r2SCAN+rVV10 predicts that C3H12N12O3 [P-1] has a mean Bader atomic volume of carbon of 6.4 Å³, a mean Bader atomic volume of hydrogen of 3.7 Å³, a mean Bader atomic volume of oxygen of 14.5 Å³ and a mean Bader atomic volume of nitrogen of 12.3 Å³.

r2SCAN+U+rVV10 predicts that V3OF11 [P-1, triclinic] has a mean Bader atomic volume of vanadium of 6.5 Å³, a mean Bader atomic volume of oxygen of 13.5 Å³ and a mean Bader atomic volume of fluorine of 13.6 Å³.

r²SCAN predicts that InAg2BSe4 [I-4, tetragonal] has a mean Bader atomic volume of silver of 23.2 Å³, a mean Bader atomic volume of indium of 20.9 Å³, a mean Bader atomic volume of boron of 7.0 Å³ and a mean Bader atomic volume of selenium of 28.4 Å³.

r²SCAN gives WFe5Al2 [I4/mmm] a mean Bader atomic volume of tungsten of 16.3 Å³, a mean Bader atomic volume of iron of 13.9 Å³ and a mean Bader atomic volume of aluminum of 7.8 Å³.

r2SCAN+rVV10 predicts that C12H19N3O4 [Pc, monoclinic] has a mean Bader atomic volume of carbon of 9.1 Å³, a mean Bader atomic volume of hydrogen of 5.6 Å³, a mean Bader atomic volume of oxygen of 17.0 Å³ and a mean Bader atomic volume of nitrogen of 11.7 Å³.

r2SCAN+rVV10 gives K3Po2S [P-62m, hexagonal] a mean Bader atomic volume of potassium of 24.0 Å³, a mean Bader atomic volume of polonium of 59.3 Å³ and a mean Bader atomic volume of sulfur of 39.8 Å³.

r2SCAN+rVV10 predicts that TlAsCl4 [P21/c] has a mean Bader atomic volume of thallium of 29.9 Å³, a mean Bader atomic volume of arsenic of 16.6 Å³ and a mean Bader atomic volume of chlorine of 30.9 Å³.

r²SCAN predicts that GaIr2CaGe [P4/nmm, tetragonal] has a mean Bader atomic volume of calcium of 13.0 Å³, a mean Bader atomic volume of iridium of 23.8 Å³, a mean Bader atomic volume of gallium of 14.0 Å³ and a mean Bader atomic volume of germanium of 14.9 Å³.

r²SCAN predicts that SnCuPdY [F-43m, cubic] has a mean Bader atomic volume of yttrium of 14.4 Å³, a mean Bader atomic volume of palladium of 21.2 Å³, a mean Bader atomic volume of copper of 16.4 Å³ and a mean Bader atomic volume of tin of 22.6 Å³.

r²SCAN predicts that Pu2CuSrN4 [Cmcm, orthorhombic] has a mean Bader atomic volume of strontium of 17.4 Å³, a mean Bader atomic volume of copper of 10.8 Å³, a mean Bader atomic volume of plutonium of 16.3 Å³ and a mean Bader atomic volume of nitrogen of 13.9 Å³.

r²SCAN predicts that Nb4P3 [Cmcm] has a mean Bader atomic volume of niobium of 14.0 Å³ and a mean Bader atomic volume of phosphorus of 18.7 Å³.

r2SCAN+rVV10 predicts that SeF [P1, triclinic] has a mean Bader atomic volume of selenium of 25.0 Å³ and a mean Bader atomic volume of fluorine of 15.3 Å³.

r2SCAN+U predicts that α-plutonium sesquioxide has a mean Bader atomic volume of plutonium of 19.7 Å³ and a mean Bader atomic volume of oxygen of 15.0 Å³.

r2SCAN+rVV10 gives C6H8Cl4N4Pt [C2/c, monoclinic] a mean Bader atomic volume of platinum of 13.6 Å³, a mean Bader atomic volume of carbon of 10.3 Å³, a mean Bader atomic volume of nitrogen of 12.2 Å³, a mean Bader atomic volume of hydrogen of 5.2 Å³ and a mean Bader atomic volume of chlorine of 30.2 Å³.

r²SCAN gives Al2Ba3N4 [Pnna, orthorhombic] a mean Bader atomic volume of barium of 24.5 Å³, a mean Bader atomic volume of aluminum of 4.1 Å³ and a mean Bader atomic volume of nitrogen of 19.4 Å³.

r²SCAN gives Cu3Ag3P2S8 [P1, triclinic] a mean Bader atomic volume of silver of 20.7 Å³, a mean Bader atomic volume of copper of 13.8 Å³, a mean Bader atomic volume of phosphorus of 11.2 Å³ and a mean Bader atomic volume of sulfur of 22.7 Å³.

r²SCAN predicts that Co6MoW [Pmm2, orthorhombic] has a mean Bader atomic volume of tungsten of 13.8 Å³, a mean Bader atomic volume of molybdenum of 13.1 Å³ and a mean Bader atomic volume of cobalt of 11.0 Å³.

r²SCAN gives Fe6Ta5Hf2 [R-3m, rhombohedral] a mean Bader atomic volume of hafnium of 14.3 Å³, a mean Bader atomic volume of tantalum of 16.9 Å³ and a mean Bader atomic volume of iron of 14.2 Å³.

r²SCAN predicts that Mg2LaGeSi [I4mm, tetragonal] has a mean Bader atomic volume of lanthanum of 24.6 Å³, a mean Bader atomic volume of magnesium of 6.9 Å³, a mean Bader atomic volume of germanium of 35.9 Å³ and a mean Bader atomic volume of silicon of 35.7 Å³.

r²SCAN gives Al4ZnAu3Sr2 [P-4m2, tetragonal] a mean Bader atomic volume of strontium of 18.7 Å³, a mean Bader atomic volume of gold of 35.4 Å³, a mean Bader atomic volume of zinc of 21.6 Å³ and a mean Bader atomic volume of aluminum of 11.4 Å³.

r2SCAN+rVV10 gives C22H32MnN12O10 [P-1, triclinic] a mean Bader atomic volume of manganese of 10.0 Å³, a mean Bader atomic volume of carbon of 8.5 Å³, a mean Bader atomic volume of oxygen of 17.1 Å³, a mean Bader atomic volume of nitrogen of 13.1 Å³ and a mean Bader atomic volume of hydrogen of 4.4 Å³.

r2SCAN+rVV10 predicts that H3OVF6 [P-1, triclinic] has a mean Bader atomic volume of vanadium of 5.7 Å³, a mean Bader atomic volume of oxygen of 15.6 Å³, a mean Bader atomic volume of hydrogen of 1.2 Å³ and a mean Bader atomic volume of fluorine of 13.9 Å³.

r²SCAN predicts that Li5NAt2 [Immm, orthorhombic] has a mean Bader atomic volume of lithium of 4.1 Å³, a mean Bader atomic volume of nitrogen of 37.3 Å³ and a mean Bader atomic volume of astatine of 58.4 Å³.

r²SCAN predicts that Rh4Mg3Si [I4/mmm, tetragonal] has a mean Bader atomic volume of magnesium of 4.9 Å³, a mean Bader atomic volume of rhodium of 21.1 Å³ and a mean Bader atomic volume of silicon of 11.9 Å³.